Q: What does r2SCAN meta-GGA give for Cs2ZrAsF3 (P3m1)?
A: The cell volume (Z = 1) is 195.2 Å³.

Task: estimate the GGA-PBEsol result for Ca2LaIn9 (I4/mmm).
Answer: volume of the unit cell 1214 Å³ and number of formula units Z 4

Task: estimate the DFT-LDA result for AgAuHg2S2 (P-1) (remark: doubtful: it relaxed to a cell whose proportions differ from the given one's by over 8%).
Answer: cell volume V (Z = 1) 124.4 Å³ and volume per atom 20.73 Å³

Task: estimate the r2SCAN meta-GGA result for Mg2ZnS2Se (I4mm).
Answer: unit-cell volume (Z = 2) 216.9 Å³

Q: What does PBE0 give for hexagonal rhenium diboride?
A: The unit-cell volume is 53.76 Å³ and the number of atoms in the cell is 6.

Q: What does GGA-PBEsol give for CuAuInSn2 (P3m1)?
A: The cell volume (Z = 1) is 109.8 Å³.

Task: estimate the r2SCAN meta-GGA result for ScAgF4 (P4/mmm).
Answer: volume of the unit cell 75.80 Å³, number of atoms in the cell 6 and volume per atom 12.63 Å³

Task: estimate the GGA-PBEsol result for HfTiN2 (P4/mmm).
Answer: cell volume V 41.92 Å³, number of formula units Z 1 and volume per atom 10.48 Å³

Q: What does rev-vdW-DF2 give for ordered Hf0.5Zr0.5O2 (P-4m2)?
A: The unit-cell volume is 66.63 Å³, the number of atoms in the cell is 6 and the volume per atom is 11.10 Å³.

Q: What does GGA-PBEsol give for fcc lanthanum metal?
A: The unit cell volume is 133.9 Å³ and the number of atoms in the cell is 4.

Q: What does r2SCAN meta-GGA give for LiGd2MgAl2 (C2/m)?
A: The volume of the unit cell (12 atoms) is 267.5 Å³.

Q: What does HSE06 hybrid DFT give for AuAl (P213)?
A: The cell volume V is 132.6 Å³, the number of formula units Z is 4 and the volume per atom is 16.58 Å³.